DFT results

When V2MgO5 (space group No. 63) (T/K = 300) is calculated with r²SCAN+U, the cutoff frequency for 50% of the phonon heat transport is 61 cm-1 and the cutoff frequency for 90% of the phonon heat transport is 415 cm-1. We ran PET-OMat-S (machine-learned potential) on Ti3TaCN (space group No. 8) and found that its heat of formation is -0.93 eV/atom. When Mg15Sc2La2 (space group No. 166) is calculated with r²SCAN, the ω_p is 2.68 eV, the RMS Fermi velocity is 3.22 ×10⁵ m/s, the figure of merit ρ_0λ is 24.3 ×10⁻¹⁶ Ω m², the lowest plasma frequency ω_p is 2.46 eV, the ω_p,max is 3.06 eV and the ρ × λ (best axis) is 19.5 ×10⁻¹⁶ Ω m². We ran r²SCAN+rVV10 on PaNa2Sb2Se6 (space group No. 12) and found that its nearest-neighbour bond length d(Sb–Se) is 2.83 Å, its nearest-neighbour bond length d(Pa–Se) is 2.85 Å and its nearest-neighbour bond length d(Na–Se) is 2.98 Å.